First-principles data

| crystal | space group | functional | lightness (L*) | CIELAB a* | colour coordinate b* | C*$_{ab}$ |
|---|---|---|---|---|---|---|
| La2Ni3InSi4 | P-4m2 | r2SCAN | 74 | 0.00 | -1 | 1 |
| Ti$_3$Ru | Immm, orthorhombic | r2SCAN | 80 | 0.00 | 1 | 1 |
| CaLaPtCu | F$\bar{4}$3m, cubic | r2SCAN | 76 | -11 | 9 | 14 |
| Ba$_2$Ag$_3$Ga$_4$Sn | P$\bar{4}$m2, tetragonal | r2SCAN | 79 | 2 | 3 | 3 |
| ZrTi$_4$In$_3$ | P4/mmm, tetragonal | r2SCAN | 77 | 3 | 2 | 3 |
| Ba2Cu7Al12 | P-6 | r2SCAN | 85 | 0.00 | -2 | 2 |
| V$_4$Cr$_3$Ni | Pmmm, orthorhombic | r2SCAN | 78 | 0.00 | -5 | 5 |
| LaPtGaSi | Cmcm, orthorhombic | r2SCAN | 74 | 1 | 6 | 6 |
| GdPaMn$_4$Si$_4$ | P4/mmm, tetragonal | r2SCAN | 75 | -3 | 4 | 5 |
| Sc$_8$C$_3$OSe$_4$ | R$\bar{3}$m, rhombohedral | r2SCAN | 66 | -5 | 2 | 5 |
| KVS$_3$ | P2$_1$/m, monoclinic | r2SCAN+rVV10 | 63 | -2 | 1 | 3 |
| Mg$_4$RuGa$_5$ | I4mm, tetragonal | r2SCAN | 85 | 0.00 | 0.00 | 1 |